Calculated properties

Q: What does r²SCANh give for LiNbWO6 in #1?
A: The volume of the unit cell (Z = 1) is 113.6 Å³ and the volume per atom is 12.62 Å³.

Task: estimate the r2SCAN result for CuSiPS in #160.
Answer: volume of the unit cell (hexagonal axes, 12 atoms) 212.4 Å³

Q: What does r²SCAN+D3(BJ) give for barium orthostannate in #70?
A: The volume of the unit cell is 1118 Å³, the number of atoms in the cell is 56 and the volume per atom is 19.96 Å³.

Q: What does r2SCAN give for NaCo2O4 in #59?
A: The volume of the unit cell is 147.7 Å³ and the number of formula units Z is 2.